Calculated properties

With DFT-r2SCAN, we obtain for monoclinic Ag4Ga3Al (C2/m, No. 12) a plasma frequency of 7.73 eV, a rms Fermi velocity of 11.2 ×10⁵ m/s, a resistivity times mean free path of 9.56 ×10⁻¹⁶ Ω m², a lowest plasma frequency of 6.79 eV, a highest plasma frequency of 8.17 eV and a resistivity times mean free path along best axis of 8.45 ×10⁻¹⁶ Ω m².
With DFT-r2SCAN, we obtain for LaMgSi (C2/m) a plasma frequency of 2.19 eV, a rms Fermi velocity of 3.40 ×10⁵ m/s, a resistivity times mean free path of 37.8 ×10⁻¹⁶ Ω m², a lowest plasma frequency of 1.62 eV, a highest plasma frequency of 2.77 eV and a resistivity times mean free path along best axis of 26.0 ×10⁻¹⁶ Ω m².